DFT results

DFT-r2SCAN run on SrPrTc2O5N (C2) (remark: 4f moments left out) finished: total magnetic moment per atom = 0.00 μB per atom
DFT-PBEsol run on Hg4ZnSeTe4 (R3m) finished: mean atomic volume = 32.0 Å³ per atom
DFT-r2SCAN run on Li2CuSn (F-43m) finished: reflectance at a wavelength of 450 nm = 24 %, reflectance at a wavelength of 550 nm = 20 %, reflectance at a wavelength of 633 nm = 83 %, reflectance at a wavelength of 650 nm = 85 %
DFT-r2SCAN run on YCu3O4 (Pm-3n) finished: dNN(Cu–O) = 1.98 Å, dNN(Y–O) = 2.42 Å
DFT-r2SCAN run on RhIr5 (Cmmm) finished: mean atomic volume = 14.1 Å³ per atom
DFT-r2SCAN run on InAl4N4Sb (R3m) finished: mass per unit volume = 4.563 g/cm^3, mean nearest-neighbor separation = 1.991 Å, lattice parameter a = 3.169 Å, lattice parameter c = 50.28 Å, ⟨dNN⟩ (N site, 4-fold coordination) = 1.945 Å
PET-OMat-S+D3(BJ) (machine-learned potential) run on Mg2ZnI6 (C2/m), on the lattice of Mg2CdI6 (remark: without LO-TO splitting) finished: highest optical phonon frequency at Γ = 244 cm⁻¹
DFT-r2SCAN run on V3Cr (P4/mmm) finished: lattice parameter a = 2.926 Å, lattice parameter c = 5.941 Å
DFT-r2SCAN run on ScPd6Sb2 (C2/m) finished: per-atom electron population of the occupied Sc(3d) states = 1.8, scandium 3d band centre (filled states only, Fermi level at zero) = -3.14 eV, per-atom electron population of the occupied Pd(4d) states = 9.4, palladium 4d band centre (filled states only, Fermi level at zero) = -3.20 eV, per-atom electron population of the occupied Sb(5s) states = 1.5, antimony 5s band centre (filled states only, Fermi level at zero) = -10.42 eV
rVV10 run on TaNbS4 (P-3m1), +2% biaxial strain in the (0001) plane finished: D(E) averaged from about 0.4 eV below to about 0.4 eV above EF = 0.726 states/eV per atom, strain energy per atom = 11.66 meV per atom, average of the two in-plane principal stresses (tension taken as positive) = 4.399 GPa
DFT-PBEsol run on RuRhAs2 (Pmn21) finished: mass per unit volume = 9.72 g/cm^3, ΔE vs. competing phases = -17 meV per atom, total DOS at the Fermi energy = 0.26 per eV per atom
r²SCAN+U run on Cs4Fe2O5 (C2/c) finished: electron effective mass at 3° from [101] = 0.86 mₑ, effective electron mass m*e (∥ [10−1]) = 1.3 mₑ, electron mass parallel to the b-axis = 3.6 mₑ
r²SCAN+rVV10 run on BaGe3Se4 (Pm) finished: computed smallest valence-to-conduction band separation at the same k-point = 0.76 eV
r²SCAN+U and HSE06 run on CuNiV4O12 (C2) finished: maximum longitudinal piezoelectric stress coefficient = 0.14 C/m2, highest longitudinal piezoelectric charge constant d = 1.5 pC/N, max. piezo charge constant d (shear mode) = 4.9 pC/N, abs(dh) = 0.6 pC/N, maximum longitudinal piezoelectric voltage coefficient = 19.3 mV m/N, maximum thickness-mode electromechanical coupling coefficient k_t² = 0.2 %
DFT-r2SCAN run on La2ZnTiO6 (R-3) (remark: has imaginary modes; without LO-TO splitting) finished: highest optical phonon frequency at Γ = 721 cm⁻¹
r²SCAN+rVV10 run on GaPTeS3 (P1) finished: shear modulus of elasticity = 16.2 GPa, Young's modulus E = 40.2 GPa, ν = 0.24, mass per unit volume = 3.57 g/cm^3, bulk modulus (K) = 23.7 GPa, universal anisotropic index = 3.6